First-principles data

## Sc5AgSe8 (space group F-43m, No. 216)
r²SCAN+rVV10 results
Ag root mean square displacement (1D RMSD) at 0 K: 0.047 Å
Sc root mean square displacement (1D RMSD) at 0 K: 0.050 Å
Se root mean square displacement (1D RMSD) at 0 K: 0.044 Å

## Pt3CoSc4 (space group I4/mmm, No. 139)
r²SCAN+SOC results
local orbital moment on Co for spin quantisation along the c axis: 0.047 μ_B
orbital magnetic moment of cobalt with spins along the a axis: 0.048 μ_B

## Ga4Pt4Ca3 (space group I-43m, No. 217)
r²SCAN results
atomic volume: 20.7 Å^3/atom

## Zr2ON2 (space group P1, No. 1)
r²SCAN results
minimum Zr–N interatomic distance: 2.08 Å
minimum Zr–O interatomic distance: 2.11 Å

## SrGe2O5 (space group Cmce, No. 64), for T = 300 K
r²SCAN results
size of cubic forces relative to harmonic forces in per cent for classical thermal motion: 14
% of heat-carrying phonon scattering from 4ph processes: 18
coherences' conductivity κC as a percentage of total lattice thermal conductivity: 16

## LaHgO2Br (space group P21/m)
r²SCAN results
mean atoms-in-molecules (AIM) basin volume for La: 19.6 Å³
mean atoms-in-molecules (AIM) basin volume for Hg: 21.6 Å³
mean atoms-in-molecules (AIM) basin volume for O: 13.8 Å³
mean atoms-in-molecules (AIM) basin volume for Br: 33.6 Å³

## Bi2CaSe4 (space group R-3m, No. 166)
derived from AMSET without the carriers' screening of phonons (r²SCAN's bands fitted to HSE06's, with spin-orbit coupling), and from the phonons' Boltzmann equation (r²SCAN+rVV10) results
n-type zT_max at 900 K with κ_lat extrapolated from 300 K: 0.246

## ordered Rb0.5Na0.5NiCl4 (space group R-3, No. 148)
r²SCAN+U+rVV10 shifted to the HSE06 gap results
computed absorption onset relative to the band gap: 0.06 eV
energy at which direct absorption first reaches 10 per micrometre: 2.70 eV
direct optical absorption coefficient α at λ = 589 nm: 0.00 per μm
limiting efficiency of a 0.5-micrometre-thick solar cell based on the direct absorption spectrum: 9.7 %

## Ga2Ni3S2 (space group R-3m, No. 166)
r²SCAN results
modulus of elasticity in shear: 41.8 GPa
Young modulus: 109 GPa
Poisson's ratio: 0.31
mass density: 6.37 g/cc
inverse volume compressibility: 94.8 GPa
universal anisotropy index (5G_V/GR + KV/KR − 6): 1.2

## cubic NiP2 (space group Pa-3)
r²SCAN+SOC results
remark: The undoped crystal's own electrons and holes change the coefficient by 10 μV/K or more up to 10²⁰ per cm³ at 300 K, up to 10²⁰ at 600 K and up to 10²¹ at 900 K, and the second set's often at heavier doping and lower temperature too. Those values hang on the overlap, and on giving electrons and holes the same relaxation time. r2SCAN can close a real gap. HSE06 gives these bands no gap
electrical conductivity per relaxation time σ/τ of the undoped material at 300 K: 12 ×10¹⁸ per Ω m s
electrical conductivity per relaxation time σ/τ of the undoped material at 600 K: 23 ×10¹⁸ per Ω m s
electrical conductivity per relaxation time σ/τ of the undoped material at 900 K: 37 ×10¹⁸ per Ω m s

## ordered In0.25Ga0.75N (space group Cm, No. 8)
r²SCAN results
elastic stiffness C44: 88.0 GPa
elastic stiffness C55: 102 GPa
elastic stiffness C66: 81.5 GPa
elastic stiffness C15: 24.8 GPa
elastic stiffness C25: -10.7 GPa
elastic stiffness C35: -7.8 GPa

## PdSiSe3 (space group C2/m, No. 12), for T = 600 K
r²SCAN+rVV10 results
median phonon mean free path for heat conduction: 18 nm
median group velocity of heat-carrying phonons: 2.1 km/s
median τ of heat-carrying phonons: 8.2 ps

## CuAgCs2F6 (space group I4/mmm, No. 139)
r²SCAN+U results
energy above hull (E_hull): 9 meV per atom
mass density: 5.50 g/cc

## YNiGa (space group Pnma)
r²SCAN results
minimum Ni–Ga interatomic distance: 2.48 Å
minimum Y–Ni interatomic distance: 2.85 Å

## NbPrO4 (space group C2/c, No. 15)
r²SCAN results
average partial charge on praseodymium by Bader partitioning: 2.31 e
average partial charge on niobium by Bader partitioning: 2.77 e
average partial charge on oxygen by Bader partitioning: -1.27 e

## Zn2AuBa8 (space group C2/m, No. 12)
r²SCAN results
n(Ba 5p) per atom summed over filled states: 6.0
barycentre of the filled part of the Ba 5p band referenced to the Fermi energy: -14.63 eV
n(Au 5d) per atom summed over filled states: 9.8
barycentre of the filled part of the Au 5d band referenced to the Fermi energy: -4.98 eV
n(Zn 3d) per atom summed over filled states: 10
barycentre of the filled part of the Zn 3d band referenced to the Fermi energy: -7.29 eV

## RuZnLaSr3O8 (space group Amm2, No. 38)
r²SCAN results
E_f: -2.58 eV per atom

## ZnCo2Fe (space group P4/mmm, No. 123)
r²SCAN results
average partial charge on iron by Bader partitioning: 0.27 e
average partial charge on cobalt by Bader partitioning: -0.16 e
average partial charge on zinc by Bader partitioning: 0.05 e

## RuNi2Nb (space group P4/mmm, No. 123)
r²SCAN results
resistivity–mean free path product along the worst axis: 17.7 ×10⁻¹⁶ Ω m²
transport spin polarization Pt: -9 %

## BaLuAgSe2S (space group Cmcm)
r²SCAN+rVV10 results
energy above hull (E_hull): 3 meV per atom
atomisation energy per atom: 4.89 eV per atom
mass density: 6.77 g/cc

## Cu2ZnSiTe2S2 (space group Fmm2), at 600 K
r²SCAN results
wavenumber below which vibrational modes carry 50% of the heat current: 36 cm^-1
wavenumber below which vibrational modes carry 90% of the heat current: 58 cm^-1

## ThMnCsS3 (space group Cmcm, No. 63)
r²SCAN+rVV10 results
DOS at EF: 0.20 per eV per atom

## U2Cs3Ge2O11 (space group P2_1/c, No. 14)
r²SCAN+U results
n(Ge 4s) per atom summed over filled states: 0.6
DOS-weighted average of E − E_VBM over occupied Ge 4s states: -7.92 eV
n(Ge 4p) per atom summed over filled states: 1.0
DOS-weighted average of E − E_VBM over occupied Ge 4p states: -4.85 eV
n(O 2p) per atom summed over filled states: 4.8
DOS-weighted average of E − E_VBM over occupied O 2p states: -3.05 eV

## CuPt2Ta (space group Pmmm, No. 47)
PBEsol results
lowest zone-center optical phonon frequency (negative if imaginary): 102.6 cm^-1